First-principles data

r²SCAN with HSE06 band edges run on Pb5O4(SO4) in P21/c, Sr on Pb's site, site 4e at 0.14 0.59 0.38, in the growth that favours it most finished: E_form at the VBM (q = 0) = 1.03 eV
r²SCAN with HSE06 band edges run on Mg₂OSe in Pmmn, substitutional thulium impurity at the magnesium site, site 2a at 0.25 0.25 0.17, in the growth that favours it most (remark: further charges may be stable) finished: E_form at the VBM (q = +1) = -1.83 eV, E_form at the VBM (q = 0) = 1.12 eV
r²SCAN with HSE06 band edges run on Mg₂Si (dimagnesium silicide) in Fm3̄m, substitutional phosphorus impurity at the silicon site, in the growth that favours it most (remark: further charges may be stable) finished: E_form at the VBM (q = +1) = -0.27 eV, E_form at the VBM (q = 0) = 0.28 eV
r²SCAN+rVV10 with HSE06 band edges run on GaAl₂Sb₃ in Cc, antimony-on-aluminum antisite, site 4a at 0.0 0.42 1.0, in the growth that favours it most finished: E_form at the VBM (q = -4) = 8.38 eV
r²SCAN with HSE06 band edges run on Ba₂P₂TeO₉ in P1̄, tellurium-on-barium antisite, site 2i at 0.37 0.81 0.42, in the growth that favours it most finished: E_form at the VBM (q = +2) = -3.55 eV, E_form at the VBM (q = +1) = -1.00 eV, E_form at the VBM (q = 0) = 1.62 eV, E_form at the VBM (q = -1) = 5.21 eV, E_form at the VBM (q = -2) = 9.46 eV
r²SCAN with HSE06 band edges run on ordered Ga₀.₅Al₁.₅O₃ in R3̄, substitutional nitrogen impurity at the oxygen site, site 18f at 0.01 0.71 0.37, in the growth that favours it most (remark: further charges may be stable) finished: E_form at the VBM (q = +3) = -0.43 eV, E_form at the VBM (q = +1) = 1.78 eV, E_form at the VBM (q = 0) = 3.07 eV, E_form at the VBM (q = -1) = 5.85 eV
r²SCAN with HSE06 band edges run on AgCuAl2Se4 in I-42m, Al vacancy, in the growth that favours it most (remark: further charges may be stable) finished: E_form at the VBM (q = -3) = 4.32 eV
r²SCAN with HSE06 band edges run on Li₂GeF₆ (lithium hexafluorogermanate) in P4₂/mnm, fluorine vacancy, site 4f at 0.28 0.28 0, in the growth that favours it most finished: E_form at the VBM (q = +1) = -3.75 eV, E_form at the VBM (q = 0) = 1.84 eV, E_form at the VBM (q = -1) = 7.88 eV
r²SCAN+rVV10 with HSE06 band edges run on ordered Mg₀.₅Cd₀.₅SnAs₂ in I4̄, substitutional oxygen impurity at the arsenic site, in the growth that favours it most finished: E_form at the VBM (q = +1) = 2.62 eV, E_form at the VBM (q = -1) = 3.85 eV
r²SCAN with HSE06 band edges run on Zn₃BeS₄ in I4̄2m, substitutional erbium impurity at the zinc site, site 2a at 0 0 0, in the growth that favours it most finished: E_form at the VBM (q = +1) = -0.56 eV, E_form at the VBM (q = 0) = 2.79 eV, E_form at the VBM (q = -1) = 6.31 eV, E_form at the VBM (q = -2) = 10.70 eV, E_form at the VBM (q = -3) = 14.64 eV
r²SCAN+rVV10 with HSE06 band edges run on ordered MgTe₀.₅S₀.₅ in P3m1, interstitial magnesium, in the growth that favours it most (remark: further charges may be stable) finished: E_form at the VBM (q = +2) = -1.68 eV
r²SCAN with HSE06 band edges run on Li₂W₂O₇ (lithium ditungstate) in P1̄, lithium vacancy, site 2i at 0.31 0.24 0.4, in the growth that favours it most finished: E_form at the VBM (q = +1) = 1.97 eV, E_form at the VBM (q = 0) = 2.21 eV, E_form at the VBM (q = -1) = 3.59 eV